With r²SCANh, we obtain for a neutral lanthanum-site vacancy (V(La)) in LaLuAl2O6 (Imm2) (40-atom cell) a theoretical widest DOS gap near the Fermi level EF of 4.632 eV, a theoretical electronic gap between occupied and empty levels of 0.000 eV, a M_tot per cell of 2.986 μB and a largest local spin magnetic moment μ_spin of 0.680 μB.
Calculations on the (11-2) CaCrF5 surface (C2/c) (outermost layer F, subsurface F, F and Ca2Cr2F4, from the bulk band edges) with HSE06 yield a surface electron affinity (EA) of 3.39 eV.
With HSE06 + SOC, we obtain for holes in La2Ti4O11 (C2/c) a thermopower at 300 K for a doping level of 1e+18 cm⁻³ of 728 μV K⁻¹, a thermopower at 300 K for a doping level of 1e+19 cm⁻³ of 530 μV K⁻¹, a thermopower at 300 K for a doping level of 1e+20 cm⁻³ of 333 μV K⁻¹ and a thermopower at 300 K for a doping level of 1e+21 cm⁻³ of 141 μV K⁻¹.
With r²SCAN, we obtain for DyZnPO (R-3m) (at 300 K) a lattice thermal conductivity (kL) of 7.8 W m-1 K-1, an isotopically pure lattice thermal conductivity of 8.0 W m-1 K-1, a lattice thermal conductivity including grain-boundary scattering (100 nm grains) of 4.6 W m-1 K-1, a lattice contribution to the thermal diffusivity of 3.5 mm²/s, an isochoric heat capacity per unit volume of 2.22 MJ/(m³ K) and a mode-heat-capacity-weighted average anharmonic linewidth as a percentage of frequency of 1.7.
Calculations on CaLaMg2Ag4 (R-3m) with r²SCAN yield a DOS(EF) of 0.53 per eV per atom.
With r²SCAN with HSE06 band edges, we obtain for AlN(0001) covered by ZrPd3 (remark: this method failed its lab check) a barrier height ΦBn of 2.72 eV and a barrier height ΦBp of 2.89 eV.
Calculations on CuScTe2 (I-42d) with HSE06+D3, of the electrons alone, at long wavelengths yield a refractive index anisotropy (Δn) of 0.054 and a refractive index of 2.773.
Calculations on Li2CoO3 (C2/m) with r²SCAN+U yield an electron effective mass along the b axis of 4.4 m₀, an electron mass 12° off the [101] direction of 9.7 m₀ and an electron mass 11° off the [10−1] direction of 16 m₀.
Calculations on LiNbO2 (P6_3/mmc) (at 600 K) with r²SCAN yield a Λ_median of heat-carrying phonons of 8.1 nm, a thermal-conductivity-weighted median phonon group velocity of 4.4 km s⁻¹ and a median phonon scattering time for heat-carrying modes of 1.8 ps.
Calculations on Lu3Au3Sb4 (I-43d) (at 300 K) with r²SCAN yield a cubic-to-harmonic force ratio in percent at classical thermal displacements of 20, a percentage contribution of four-phonon processes to the scattering of heat-carrying phonons of 6 and a tunnelling contribution as a percentage of thermal conductivity of 13.
With r²SCAN, we obtain for the (001) surface of LaFe2Si2 (I4/mmm) (ending in half a plane of La over Si) an average surface stress (fxx + fyy)/2 (positive in tension) of 1.0 N/m.
With r²SCAN, we obtain for Cu14AgGa (Amm2) a DOS(EF) of 0.29 per eV per atom.
With r²SCAN+rVV10, we obtain for Y6Ge2PTe3 (C2/m) a DOS(EF) of 0.20 per eV per atom.
With HSE06, we obtain for La4RuTe3 (P2/c) a theoretical band gap Eg of 0.00 eV.
Calculations on KSrP (P4/nmm) with HSE06+BSE yield a median optical transition energy E_med of 3.264 eV.
With PET-MAD-S 1.6 (machine-learned potential), we obtain for SnSi6C (P3m1) a lowest q = 0 optical phonon frequency ν_opt (minus sign if imaginary) of 65.83 cm^-1.
Calculations on TiReSi (P-62m) with r²SCAN yield a density of states at the Fermi energy including spin-orbit interaction of 0.22 per eV per atom.
With r²SCAN + SOC, we obtain for Au2InSbSe4 (P1) a SOC-corrected r2SCAN band gap of 0.88 eV.
With r²SCAN, we obtain for ScCoB2 (Pnma) a maximum ρλ over the transport axes of 48.8 ×10⁻¹⁶ Ω m².
Calculations on La2Bi2O7 (P2_1) with HSE06 yield a theoretical lowest direct bandgap of 1.44 eV, a theoretical Eg^SOC of 1.46 eV and a theoretical minimum direct band gap with spin-orbit coupling of 1.48 eV.
With r²SCAN+rVV10, we obtain for RbIrCl6 (R-3m) a spacing between the uppermost valence band and the next one of like spin of 0.16 eV.
Calculations on BaPo(BO3)2 (R-3) with r²SCAN yield a ΔEf of -2.34 eV atom⁻¹.
With r²SCAN, we obtain for KCuPdO2 (Imma) an average Bader volume per K atom of 20.8 Å^3, an average Bader volume per Cu atom of 18.5 Å^3, an average Bader volume per Pd atom of 18.6 Å^3 and an average Bader volume per O atom of 13.0 Å^3.
With r²SCAN+rVV10 shifted to the HSE06 gap, we obtain for C30H32N6O2 (P-1) a n∞ of 1.79, an electronic part of the relative permittivity (εel) of 3.21, an index of refraction n for 589 nm light of 1.85, a zero-frequency electronic birefringence Δn(0) of 0.400, a birefringence at 589 nm of 0.472 and a reciprocal dispersive power of 18.